{"formula": "Sc3SbTe2", "sg": "Cmcm, orthorhombic", "xc": "r2SCAN+rVV10", "K0 [GPa]": 70}
{"formula": "CaMnBeP2", "sg": "P3m1, trigonal", "xc": "r2SCAN", "K0 [GPa]": 71}
{"formula": "Er2Mo2C3", "sg": "C2/m, monoclinic", "xc": "r2SCAN", "K0 [GPa]": 172}
{"formula": "Sc5SiSe4", "sg": "I4/m, tetragonal", "xc": "r2SCAN", "K0 [GPa]": 83}
{"formula": "C14H18CdO12S2", "sg": "P-1", "xc": "r2SCAN+rVV10", "K0 [GPa]": 26}
{"formula": "Cs2Mo3O10", "sg": "C2/c", "xc": "r2SCAN", "K0 [GPa]": 21}
{"formula": "Zn2SnS4", "sg": "I-4, tetragonal", "xc": "r2SCAN", "K0 [GPa]": 44}
{"formula": "CaAu4Al2", "sg": "I4/mmm, tetragonal", "xc": "r2SCAN", "K0 [GPa]": 115}
{"formula": "BaCa2CuF8", "sg": "P-1, triclinic", "xc": "r2SCAN", "K0 [GPa]": 61}
{"formula": "C10H16Li4N2O10", "sg": "P-1, triclinic", "xc": "r2SCAN+rVV10", "K0 [GPa]": 20}
{"formula": "Ba3Ag2Cd2As4", "sg": "P-3m1, trigonal", "xc": "r2SCAN", "K0 [GPa]": 50}
{"formula": "Ca5PdAg4", "sg": "P4/mmm, tetragonal", "xc": "r2SCAN", "K0 [GPa]": 44}
{"formula": "PdAu6Zn2", "sg": "C2/m", "xc": "r2SCAN", "K0 [GPa]": 143}
{"formula": "Y3AlVS7", "sg": "P63", "xc": "r2SCAN", "K0 [GPa]": 66}
{"formula": "Sr4Au3Al", "sg": "Pmm2, orthorhombic", "xc": "r2SCAN", "K0 [GPa]": 37}
{"formula": "Zr6SiAs2", "sg": "P-62m", "xc": "PET-OMAD-S (machine-learned potential)", "K0 [GPa]": 121}